DFT results

[r2SCAN meta-GGA] orthorhombic GaNi2Y in Pmma, orthorhombic: cell volume = 128.2 Å³, number of atoms in the cell = 8, volume per atom = 16.03 Å³
[r²SCAN+rVV10] trigonal AgAl2Cl8Cs in P-3, trigonal: cell volume (Z = 1) = 323.4 Å³
[DFT (PBEsol)] Ti4TaC5 in I4/m: cell volume = 202.5 Å³, number of atoms in the cell = 20
[r²SCANh] η-Ni3Ti: cell volume = 180.2 Å³, number of formula units Z = 4